{"formula": "Ag4BaSi2", "sg": "Cmmm, no. 65", "xc": "r²SCAN", "shear elastic modulus [GPa]": 32.2, "tensile modulus [GPa]": 84.6, "Poisson's ratio": 0.31, "crystallographic density Dx [g/cm^3]": 7.23, "bulk modulus (K) [GPa]": 74.9, "universal elastic anisotropy (AU)": 0.79}
{"formula": "C13H11BrO2", "sg": "P21, no. 4", "xc": "r2SCAN+rVV10", "shear elastic modulus [GPa]": 6.2, "tensile modulus [GPa]": 16.1, "Poisson's ratio": 0.30, "crystallographic density Dx [g/cm^3]": 1.79, "bulk modulus (K) [GPa]": 12.5, "universal elastic anisotropy (AU)": 2.9}